First-principles data

r2SCAN+rVV10, for its lowest face predicts that Bi3Ga5O12 [Ia-3d] has a surface energy γ of 1.24 J m⁻².